Calculated properties

1. Rh2FeMg (space group P4/mmm): r²SCAN bulk modulus 162 GPa
2. C6H16Cl2CuN8O2S2 (space group P21/c): r²SCAN+rVV10 shifted to the HSE06 gap calculated onset above band gap 0.09 eV, onset of direct absorption at 10 per μm 3.75 eV, direct absorption at 589 nm 0.00 per μm, efficiency of an ideal solar cell 0.5 μm thick by direct absorption 4.6 %